Simulation summary

ThCr2Si2-type BaRh2As2 | PBEsol | unit-cell volume 206.4 Å³ | number of atoms in the cell 10 | volume per atom 20.64 Å³
trigonal Pb4Bi [P-3m1, trigonal] | PET-OMat-S (machine-learned potential) | unit-cell volume (Z = 1) 161.6 Å³ | volume per atom 32.32 Å³
tetragonal BaSrOS [P4/mmm, tetragonal] | MACE-MPA-0+D3(BJ) (machine-learned potential) | unit-cell volume (Z = 1) 98.62 Å³
trigonal LiRuF6 [P312, trigonal] | PBEsol | unit-cell volume 97.15 Å³ | number of atoms in the cell 8 | volume per atom 12.14 Å³
LiBC [I41md] | r2SCAN | unit-cell volume 81.36 Å³ | number of atoms in the cell 12
K2TaO3F [I4mm] | r2SCAN | unit-cell volume (14 atoms) 213.8 Å³ | volume per atom 15.27 Å³
NbRu3Si2 [P4/mmm] | MS0 | unit-cell volume (Z = 1) 80.15 Å³
trigonal HfMn3Ga8 [P3m1, trigonal] | SevenNet-l3i5 (machine-learned potential) | unit-cell volume (12 atoms) 197.1 Å³ | volume per atom 16.43 Å³
hexagonal manganese monogermanide [P6/mmm, hexagonal] | BEEF-vdW | unit-cell volume (6 atoms) 92.05 Å³
rocksalt silver bromide [Fm-3m, cubic] | PBEsol | unit-cell volume 182.6 Å³ | number of formula units Z 4
tetragonal Mg2BiNbN4 [I-4m2, tetragonal] | PBE | unit-cell volume 200.7 Å³ | number of formula units Z 2
monoclinic MgZn2Se2Te [Cm, monoclinic] | r2SCAN | unit-cell volume (Z = 2) 310.7 Å³
AgCuPS4 [I-4] | r2SCAN+rVV10 | unit-cell volume (14 atoms) 296.0 Å³ | volume per atom 21.14 Å³
tetragonal TaWCo6 [I4mm, tetragonal] | SevenNet-0 (machine-learned potential) | unit-cell volume 190.8 Å³ | number of atoms in the cell 16
Ta2RuCu [I4/mmm] | r2SCAN | unit-cell volume 121.6 Å³ | number of atoms in the cell 8 | volume per atom 15.20 Å³
trigonal SiSb4Se7 [P-3m1, trigonal] | r2SCAN+rVV10 | unit-cell volume (Z = 1) 311.4 Å³ | volume per atom 25.95 Å³